Computed values

r²SCAN shifted to the HSE06 gap gives monoclinic Ga3SiCN3 in #6 a refractive index at 589 nm (along b) of 2.32, a refractive index at 589 nm (along c) of 2.33 and a refractive index at 589 nm (along a) of 2.36. HSE06+D3 gives tetragonal CO2 in #136 a lowest optical phonon at the zone centre (negative if imaginary) of 88.22 cm⁻¹. r²SCAN+U+rVV10 gives PtVO4 in I41md a bulk modulus of 269 GPa. HSE06 gives a random solid solution of B0.031Ga0.969N in #216 a computed band gap with spin-orbit coupling of 3.10 eV. r2SCAN gives monoclinic Ca2GaNbO6 in #14 a mean phonon frequency (Ca) of 209 cm-1, a mean phonon frequency (Ga) of 230 cm-1, a mean phonon frequency (Nb) of 263 cm-1 and a mean phonon frequency (O) of 423 cm-1. r²SCAN+rVV10 gives monoclinic ordered Ta0.5Nb0.5Se0.25S2.75 in #6 (remark: doubtful: it includes the strain energy of another functional's geometry) an energy of formation of -1.01 eV/atom. r2SCAN predicts that CrSi2-type NbGe2 has an energy of formation of -0.33 eV/atom. As measured, it has a formation enthalpy of -20.8 kcal/mol (298 K). r2SCAN gives orthorhombic YNi2In5 in #71 an interband ε2 (3 eV) of 18 and an interband ε2 (5 eV) of 7.7. r²SCAN+U predicts that orthorhombic RbNi4(PO4)3 in #58 has a computed band gap of 3.45 eV. r2SCAN predicts that Y2CuZn3 in Pmm2 has a width of hyperbolic range of 0.00 eV and a mean interband ε2 from 800 to 2500 nm of 34. r²SCAN with spin–orbit coupling gives tetragonal TaFeGe in #129 an orbital moments (spins along c, Fe) of 0.072 μB, an orbital moments (spins along c, Ge) of 0.007 μB and an orbital moments (spins along a, Fe) of 0.118 μB. r2SCAN predicts that Cu6CoNi in P-6m2 has a density of states within about 0.2 eV of the Fermi level of 0.466 states/eV per atom, a spin polarisation near the Fermi level of -26.04 % and a largest spin moment on one atom of 1.909 μB. r2SCAN gives tetragonal Co4IrGa5 in #123 a volume of 12.1 Å³/atom. PBEsol predicts that the trigonal BaZn2Sb2 (10-11) surface in #164 (10.5 Å slab) has a surface ionization energy of 3.71 eV. MACE-MPA-0 (machine-learned potential) gives tetragonal Ti4LiAg in #123 a lowest optical phonon at the zone centre (negative if imaginary) of 66.56 cm⁻¹. LDA gives triclinic C15H30InN3O3S3 in #2 (remark: doubtful) a mean electron mass of 5.60 m_e. sX-LDA predicts that orthorhombic LuMoN3 in #63 has a computed band gap of 1.15 eV. r2SCAN predicts that Al2Sn(BO3)2F2 in I41/amd (at 600 K) has a lattice thermal conductivity of 2.2 W/(m K), an isotopically pure lattice thermal conductivity of 2.2 W/(m K), a lattice thermal conductivity in 100 nm grains of 1.8 W/(m K), a lattice thermal diffusivity of 0.86 mm²/s, an isochoric heat capacity of 2.52 MJ/(m³ K) and a heat capacity weighted anharmonic linewidth percent of frequency of 2.9. r²SCAN+rVV10 predicts that La2SnAs in Cmcm has an interband ε2 (0.5 eV) of 17, an interband ε2 (0.75 eV) of 14, an interband ε2 (1 eV) of 14, an interband ε2 (1.25 eV) of 15, an interband ε2 (1.5 eV) of 8.2 and an interband ε2 (2 eV) of 11. PBEsol predicts that monoclinic ZnAl2GeN4 in #6 has a computed band gap of 1.52 eV. r2SCAN predicts that orthorhombic CoSbTe in #31 has a resistivity at 300 K (a) of 22 μΩ cm, a resistivity at 300 K (b) of 36 μΩ cm and a resistivity at 300 K (c) of 27 μΩ cm. HSE06 with spin–orbit coupling predicts that α-SnSe in #62 has a undoped Seebeck coefficient with scattering by density of states (600 K) of -689 μV/K and a undoped Seebeck coefficient with scattering by density of states (900 K) of -463 μV/K. r²SCAN0 gives rhombohedral ordered Cd0.75Mg0.25Se0.25Te0.75 in #160 a computed smallest direct gap of 2.272 eV. r2SCAN predicts that tetragonal Cs4K2CuSi2O8 in #136 has a bulk modulus of 41 GPa. r²SCAN+rVV10 gives hexagonal CrMoSe4 in #187 a mean phonon frequency (Cr) of 247 cm-1, a mean phonon frequency (Mo) of 232 cm-1 and a mean phonon frequency (Se) of 173 cm-1. LDA predicts that MgNi6Ga8 in R-3 has a density of states within about 0.4 eV of the Fermi level of 0.324 states/eV per atom. r2SCAN predicts that HfZrV2As2 in I4mm has a states at Fermi level with spin-orbit coupling of 0.50 per eV per atom. HSE06 predicts that SrPdAl3 in I4mm (+1.12% shear strain between [001] and [110]) has a lowest optical phonon at the zone centre (negative if imaginary) of 105.2 cm⁻¹. r²SCAN+rVV10 gives orthorhombic Tl2AgSrBr5 in #36 a nearest neighbours (Ag–Br) of 2.61 Å, a nearest neighbours (Sr–Br) of 3.01 Å and a nearest neighbours (Tl–Br) of 3.24 Å. r2SCAN gives trigonal LaGaTeO6 in #163 a volume of 13.4 Å³/atom. r2SCAN predicts that orthorhombic CuPt2ScO6 in #65 (remark: the magnetic order is undecided) has a largest atomic moment of 0.49 μB, a magnetisation of 0.00 T, a size of the spin polarisation at Fermi level of 0.00 % and a lead of parallel spins over the best other order of -2 meV per magnetic atom. r2SCAN predicts that Li4SnGeO6 in C2 has a mean Bader charge (Li) of 0.90 e, a mean Bader charge (Sn) of 2.52 e, a mean Bader charge (Ge) of 2.47 e and a mean Bader charge (O) of -1.43 e.